Simulation summary

compound & space group & method & result \\
\hline
Ag3RhF7 (silver rhodium fluoride) & Cm, No. 8 & r2SCAN meta-GGA & mean Ag Bader volume 18.0 Å^3; mean Rh Bader volume 11.4 Å^3; mean F Bader volume 12.6 Å^3 \\
Y3Pt3Al intermetallic & Cmcm, No. 63 & r2SCAN meta-GGA & mean Y Bader volume 15.7 Å^3; mean Pt Bader volume 30.9 Å^3; mean Al Bader volume 10.6 Å^3 \\
Sr2PtZn7 & P-4m2 & r2SCAN meta-GGA & mean Sr Bader volume 18.9 Å^3; mean Pt Bader volume 26.4 Å^3; mean Zn Bader volume 19.1 Å^3 \\
beta-BaCu4S3 & - & r2SCAN meta-GGA & mean Ba Bader volume 25.4 Å^3; mean Cu Bader volume 12.4 Å^3; mean S Bader volume 22.9 Å^3 \\
Pr5Bi3 intermetallic & P63/mcm, No. 193 & r2SCAN+rVV10 & mean Pr Bader volume 27.4 Å^3; mean Bi Bader volume 40.8 Å^3 \\
Ba2MgFe2B2P4O18 & P1 & r2SCAN+U & mean Ba Bader volume 23.7 Å^3; mean Mg Bader volume 4.8 Å^3; mean Fe Bader volume 11.3 Å^3; mean B Bader volume 1.2 Å^3; mean P Bader volume 2.8 Å^3; mean O Bader volume 14.6 Å^3 \\
Rb2InSnBr5 & Cmc21 & r2SCAN+rVV10 & mean Rb Bader volume 29.5 Å^3; mean In Bader volume 34.0 Å^3; mean Sn Bader volume 23.4 Å^3; mean Br Bader volume 40.7 Å^3 \\
K3YbV2O8 (potassium ytterbium vanadium oxide) & P-3m1, No. 164 & r2SCAN meta-GGA & mean K Bader volume 19.4 Å^3; mean Yb Bader volume 12.1 Å^3; mean V Bader volume 7.5 Å^3; mean O Bader volume 17.4 Å^3 \\
Fr3KH4 (francium potassium hydride) & Cmmm, No. 65 & r2SCAN+rVV10 & mean Fr Bader volume 45.7 Å^3; mean K Bader volume 25.9 Å^3; mean H Bader volume 20.0 Å^3 \\
Ra3SrS4 & Cmmm & r2SCAN+rVV10 & mean Ra Bader volume 31.7 Å^3; mean Sr Bader volume 20.7 Å^3; mean S Bader volume 38.2 Å^3 \\
Th2CoC (thorium cobalt carbide) & Cmcm, No. 63 & r2SCAN meta-GGA & mean Th Bader volume 22.2 Å^3; mean Co Bader volume 17.6 Å^3; mean C Bader volume 17.1 Å^3 \\
stannite copper cadmium germanium sulfide & - & r2SCAN meta-GGA & mean Cu Bader volume 13.9 Å^3; mean Cd Bader volume 19.5 Å^3; mean Ge Bader volume 13.4 Å^3; mean S Bader volume 24.3 Å^3 \\
Sc2Cr4Ni3C3 (scandium chromium nickel carbide) & C2/c, No. 15 & r2SCAN meta-GGA & mean Sc Bader volume 9.9 Å^3; mean Cr Bader volume 9.6 Å^3; mean Ni Bader volume 15.6 Å^3; mean C Bader volume 10.7 Å^3 \\
Ca3Ni4Ge2 (calcium nickel germanide) & C2/m, No. 12 & r2SCAN meta-GGA & mean Ca Bader volume 14.3 Å^3; mean Ni Bader volume 18.7 Å^3; mean Ge Bader volume 23.1 Å^3 \\
Sr2AuGa3 intermetallic & P-6m2, No. 187 & r2SCAN meta-GGA & mean Sr Bader volume 20.5 Å^3; mean Au Bader volume 32.7 Å^3; mean Ga Bader volume 27.1 Å^3 \\
C10H16O4 & P21, No. 4 & r2SCAN+rVV10 & mean C Bader volume 7.7 Å^3; mean H Bader volume 6.0 Å^3; mean O Bader volume 15.6 Å^3 \\
Ni14IrGe (nickel iridium germanide) & Amm2, No. 38 & r2SCAN meta-GGA & mean Ni Bader volume 10.6 Å^3; mean Ir Bader volume 15.8 Å^3; mean Ge Bader volume 11.7 Å^3 \\
Ba3SnO4 & Pmn21 & r2SCAN meta-GGA & mean Ba Bader volume 24.5 Å^3; mean Sn Bader volume 23.5 Å^3; mean O Bader volume 16.3 Å^3 \\
gadolinium disilicide (GdSi2) & I41/amd, No. 141 & r2SCAN meta-GGA & mean Gd Bader volume 17.7 Å^3; mean Si Bader volume 20.3 Å^3 \\
RbBe2F5 (rubidium beryllium fluoride) & C2, No. 5 & r2SCAN meta-GGA & mean Rb Bader volume 26.6 Å^3; mean Be Bader volume 1.3 Å^3; mean F Bader volume 16.5 Å^3 \\
NaNbF5 (sodium niobium fluoride) & C2/c, No. 15 & r2SCAN meta-GGA & mean Na Bader volume 8.5 Å^3; mean Nb Bader volume 10.7 Å^3; mean F Bader volume 17.3 Å^3 \\
HfIn intermetallic & P2/m, No. 10 & r2SCAN meta-GGA & mean Hf Bader volume 18.8 Å^3; mean In Bader volume 24.1 Å^3 \\
Sr2ZnMoN4 (strontium zinc molybdenum nitride) & Pmmn, No. 59 & r2SCAN meta-GGA & mean Sr Bader volume 17.7 Å^3; mean Zn Bader volume 12.5 Å^3; mean Mo Bader volume 12.0 Å^3; mean N Bader volume 16.5 Å^3 \\
Si2As2O7 & P-1, No. 2 & r2SCAN+rVV10 & mean Si Bader volume 2.8 Å^3; mean As Bader volume 17.2 Å^3; mean O Bader volume 16.5 Å^3 \\
LaHo2TaO7 & Cmcm & r2SCAN meta-GGA & mean La Bader volume 17.9 Å^3; mean Ho Bader volume 13.0 Å^3; mean Ta Bader volume 9.0 Å^3; mean O Bader volume 13.8 Å^3 \\
Ba4PtAu intermetallic & C2/c, No. 15 & r2SCAN+rVV10 & mean Ba Bader volume 46.0 Å^3; mean Pt Bader volume 43.9 Å^3; mean Au Bader volume 46.8 Å^3 \\
Ba3Ga10GeO20 & C2/m, No. 12 & r2SCAN meta-GGA & mean Ba Bader volume 24.4 Å^3; mean Ga Bader volume 8.4 Å^3; mean Ge Bader volume 6.1 Å^3; mean O Bader volume 14.4 Å^3 \\
Zr2Cu2SnSiAs2 & P-4m2 & r2SCAN meta-GGA & mean Zr Bader volume 14.5 Å^3; mean Cu Bader volume 12.5 Å^3; mean Sn Bader volume 21.9 Å^3; mean Si Bader volume 19.8 Å^3; mean As Bader volume 21.2 Å^3 \\
KBa2Bi2O7 & I4mm & r2SCAN meta-GGA & mean K Bader volume 19.4 Å^3; mean Ba Bader volume 24.4 Å^3; mean Bi Bader volume 13.3 Å^3; mean O Bader volume 15.4 Å^3 \\
C20H22Br2I2N8O4S2 & P-1, No. 2 & r2SCAN+rVV10 & mean Br Bader volume 41.0 Å^3 \\
w-boron arsenide & - & r2SCAN meta-GGA & mean B Bader volume 8.7 Å^3; mean As Bader volume 18.6 Å^3 \\
Cu2SiS3 & Imm2, No. 44 & r2SCAN meta-GGA & mean Cu Bader volume 13.3 Å^3; mean Si Bader volume 6.7 Å^3; mean S Bader volume 23.8 Å^3 \\